First-principles data

Within r2SCAN, Sc4Zr2Sn3N3 (space group C2/c) is found to have a density of states at the Fermi level with spin-orbit coupling of 0.33 per eV per atom. Within optB86b-vdW, Na2LiSbS4 (space group P-42m) is found to have a minimum optical phonon frequency ω_min at the Γ point (imaginary modes negative) of -34.27 cm^-1. Within r²SCAN+rVV10, a film of cubic CaS(100) on tetragonal PdS(001) is found to have an ideal work of separation of 0.785 J/m², a minimum distance across the interface d_min of 2.33 Å and an interface dipole of -1.21 eV. Within r2SCAN, the (11-20) surface of YNbN2 (space group P63/mmc) (7.9 Å film) is found to have a γ_surf of 2.45 J/m².